[r²SCAN+rVV10] ZrSnBi(101) surface in P4/nmm, top layer Bi, then Sn: E_vac − E_F = 4.58 eV
[r²SCAN] SrCaAu4In2 in R-3m: partial DOS of Sr 4d states at E_F per eV and Sr atom = 0.38, partial DOS of Ca 3d states at E_F per eV and Ca atom = 0.28, partial DOS of Au 5d states at E_F per eV and Au atom = 0.069, partial DOS of In 5s states at E_F per eV and In atom = 0.080, partial DOS of In 5p states at E_F per eV and In atom = 0.68
[r²SCAN+rVV10] Y10C3Bi4 in I4/mmm: bulk modulus B = 75 GPa
[r²SCAN+U] CoRuO4 in P21/c: formation energy = -1.15 eV per atom
[r²SCAN+U shifted to the HSE06 gap] α-Sr2VO4: ordinary refractive index at 589 nm = 2.09, index of refraction for c-polarized light (589 nm) = 2.21
[PBEsol] Ti5Al2C3 in R-3m, In_{Al}, doped with 16.7% indium: near-Fermi-level density of states (DOS, window half-width ≈ 0.4 eV) = 0.350 states/eV per atom
[r²SCAN] CuSi in Pnma: electronic density of states at the Fermi level N(E_F) = 0.13 per eV per atom
[r²SCAN+rVV10 with HSE06 band edges] cubic SrF2 (111)/L-Mg2NF (001) heterostructure: valence band offset ΔE_v (positive if lower in the substrate) = -4.93 eV, conduction band offset ΔE_c (positive if lower in the substrate) = 0.465 eV